AMSET without the carriers' screening of phonons (r2SCAN's bands fitted to HSE06's, with spin-orbit coupling) gives Ba3NbAs3O (space group #62) a share of polar phonons in the pure crystal's scattering of holes at 600 K of 97 %, a ratio of the best axis's peak power factor with holes at 600 K by AMSET to the worst axis's at that doping of 2.2, a peak power factor with holes at 600 K by AMSET along the best axis of 3.1 μW/(cm K²), a conductivity with 10¹⁹ holes per cm³ at 600 K by AMSET of 8 S/cm and a mobility with 10¹⁹ holes per cm³ at 600 K by AMSET of 5 cm²/(V s).